{"compound": "Ba2GeTe4", "space_group": "Ama2", "method": "r2SCAN+rVV10", "energy above hull [meV/atom]": 37, "cohesive energy [eV/atom]": 3.88, "density [g/cm³]": 5.26, "formation energy with spin-orbit coupling [eV/atom]": -1.230}